First-principles data

We ran DFT (r2SCAN) on RbTa(PO4)2 [P-3] and found that its cohesive energy with spin-orbit coupling is 5.82 eV/atom.
When OsAl2 [I4/mmm] is calculated with DFT (r2SCAN), the cohesive energy with spin-orbit coupling is 5.60 eV/atom.
When WMg3O6 [P21/c] is calculated with DFT (r2SCAN), the cohesive energy with spin-orbit coupling is 5.69 eV/atom.
We ran DFT (r2SCAN) on IrRhY4 [C2/c] and found that its cohesive energy with spin-orbit coupling is 5.33 eV/atom.
We ran DFT (r2SCAN) on AlRuFeTa [F-43m] and found that its cohesive energy with spin-orbit coupling is 5.99 eV/atom.
We ran r2SCAN+rVV10 on Rb2NiPt2S4 [Fmmm] and found that its cohesive energy with spin-orbit coupling is 4.16 eV/atom.
When C14H20ClIrN2S [P-1] is calculated with r2SCAN+rVV10, the cohesive energy with spin-orbit coupling is 4.60 eV/atom.
As measured, HfO2 (phase not stated) has a cohesive energy of 7.98 eV per atom (atomization enthalpy at 298 K, from measured heats, thermochemical cycle). When HfO2 (hafnia) [Pbca] is calculated with DFT (r2SCAN), the cohesive energy with spin-orbit coupling is 7.69 eV/atom.